crystal, space group, theory, remark, result
Mn5Ga3Ge2, Cmcm, r²SCAN, -, conventional cell volume 611.2 Å³; number of formula units Z 4; volume per atom 15.28 Å³
ZnHfN2, I41/amd, PET-OMAD-S (machine-learned potential), -, conventional cell volume 176.6 Å³; number of atoms in the cell 16
SrPd2Zn2, I4/mmm, r²SCAN, -, conventional cell volume 199.0 Å³; number of atoms in the cell 10; volume per atom 19.90 Å³
TiWPt2Si2, P21/m, r²SCAN, -, conventional cell volume 176.1 Å³; number of atoms in the cell 12
ordered In0.75Al0.25N, Pmmm, GGA-PBE, -, conventional cell volume (8 atoms) 95.88 Å³
HfZr2Pt3Zn3, Amm2, GGA-PBEsol, -, conventional cell volume 304.6 Å³; number of formula units Z 2; volume per atom 16.92 Å³
cubic BZO, Pm-3m, r²SCAN, -, conventional cell volume (5 atoms) 74.36 Å³
ZnPd3, P63/mmc, HSE, -, conventional cell volume (Z = 2) 117.9 Å³
ordered Pt3In0.5Al0.5, P4/mmm, SCAN, -, conventional cell volume (8 atoms) 119.4 Å³
LiPtF6, R-3, LDA, -, "conventional cell volume (hexagonal axes, Z = 3) 261.0 Å³"
anhydrous lithium hydroxide, P4/nmm, PBE+D3(BJ), -, conventional cell volume 50.49 Å³; number of atoms in the cell 6
SrSiBi2O8, P-3, GGA-PBEsol, -, conventional cell volume 164.6 Å³; number of atoms in the cell 12
YInN2, Cm, PET-OMat-S (machine-learned potential), -, conventional cell volume 333.4 Å³; number of atoms in the cell 24
LiMnP, Pnma, r²SCAN, -, conventional cell volume (12 atoms) 194.6 Å³
SrIn4Ga, Cmcm, r²SCAN, -, conventional cell volume (24 atoms) 641.8 Å³; volume per atom 26.74 Å³
ordered ZnGe0.5Si0.5N2, P21, r²SCAN, -, conventional cell volume (16 atoms) 172.6 Å³; volume per atom 10.79 Å³
CsCl-type CsAu, Pm-3m, optB88-vdW, -, conventional cell volume 77.06 Å³; number of atoms in the cell 2
RuSiO6, P-421m, r2SCAN+rVV10, -, conventional cell volume 199.7 Å³; number of atoms in the cell 16
chalcopyrite CuBS2, -, r²SCAN, -, conventional cell volume (16 atoms) 225.0 Å³
NaVI3, R-3, r²SCAN, -, "conventional cell volume (hexagonal axes, Z = 6) 1017 Å³"
BaAl2Po4, I422, GGA-PBEsol, -, conventional cell volume 508.5 Å³; number of formula units Z 2
LiCo2GaO4, I-42m, HISS, not the ground state, conventional cell volume (Z = 2) 181.5 Å³
TaAgNiCu, I-4m2, r2SCAN+rVV10, -, conventional cell volume 111.8 Å³; number of atoms in the cell 8
ordered Cd0.2Zn0.8S0.4Te0.6, Cm, HSE, -, conventional cell volume (20 atoms) 523.8 Å³
CsCl-type TiOs, -, LAK, -, conventional cell volume 30.06 Å³; number of atoms in the cell 2
CaNi2RhO6, C2, r²SCAN, -, conventional cell volume (Z = 2) 239.8 Å³
Rb2HgI4, P21/m, r2SCAN+rVV10, -, conventional cell volume (Z = 2) 622.2 Å³
DyMgPd, P-62m, r²SCAN, -, conventional cell volume 192.3 Å³; number of atoms in the cell 9
Li4YLu3Pt4Ge4, P-43m, HSE, -, conventional cell volume (Z = 1) 266.7 Å³
WAl3, P4/mmm, r2SCAN+SOC, -, conventional cell volume (4 atoms) 62.24 Å³
CaC2-type lanthanum carbide, -, GGA-PBE, -, conventional cell volume (6 atoms) 102.5 Å³; volume per atom 17.08 Å³
NbCoB2, Pnma, GGA-PBEsol, -, conventional cell volume 149.9 Å³; number of formula units Z 4